Computed values

EAM (force field) gives Co4Pt6Ni2Cu3Au [P1] a transverse speed of sound in a polycrystal of 1.849 km/s and an elastic Debye temperature of 266.4 K.